At the HSE06 + SOC level, the In0.125Ga0.875As0.6875P0.3125/In0.4375Al0.0625Ga0.5P heterojunction on GaAs(001) shows a conduction band offset ΔE_c (positive if lower in In0.125Ga0.875As0.6875P0.3125) of 0.228 eV, a valence band offset ΔE_v (positive if lower in In0.4375Al0.0625Ga0.5P) of 0.390 eV, a calculated band gap E_g of In0.125Ga0.875As0.6875P0.3125 of 1.439 eV and a calculated band gap E_g of In0.4375Al0.0625Ga0.5P of 2.058 eV.